Calculated properties

At the PET-OMat-S (machine-learned potential) level, ordered Cs₀.₅Rb₀.₅ZnSb (P-3m1) shows a unit cell volume (6 atoms) of 217.6 Å³ and a volume per atom of 36.26 Å³. At the GGA-PBEsol level, Cr₂Ni (Fd-3m) shows a unit cell volume (24 atoms) of 270.8 Å³ and a volume per atom of 11.28 Å³. According to r²SCAN+U, Y₂CuGe₄O₁₂ (P-1) has a unit cell volume of 251.2 Å³, a number of formula units Z of 1 and a volume per atom of 13.22 Å³. At the r²SCAN+U level, Ba₄NpHf₃O₁₂ (Im-3m) shows a unit cell volume of 611.6 Å³ and a number of atoms in the cell of 40. At the LAK level, MnB₄ (P2₁/c) shows a unit cell volume of 147.0 Å³ and a number of atoms in the cell of 20. According to GGA-PBEsol, BaMn2P2 (I4/mmm) (remark: not the ground state) has a unit cell volume (10 atoms) of 184.5 Å³. At the GGA-PBE level, TaW₆ (Fmmm) shows a unit cell volume (Z = 4) of 459.3 Å³ and a volume per atom of 16.40 Å³. At the r²SCAN level, Sn₂SeTe (R-3m) shows a unit cell volume (hexagonal axes) of 354.4 Å³, a number of formula units Z of 3 and a volume per atom of 29.53 Å³. According to HISS, SrCa₂LaRu (P4/mmm) has a unit cell volume of 184.0 Å³, a number of formula units Z of 1 and a volume per atom of 36.79 Å³. According to PBEsol+D3(BJ), ordered Sr₀.₅Ca₀.₅SnO₃ (Amm2) has a unit cell volume (20 atoms) of 248.9 Å³. According to r²SCAN+rVV10, LiBF₄ (Cmcm) has a unit cell volume (24 atoms) of 232.3 Å³. At the MACE-MPA-0 (machine-learned potential) level, Mg₆S₃SeTe₂ (Pmm2) shows a unit cell volume of 329.8 Å³ and a number of atoms in the cell of 12.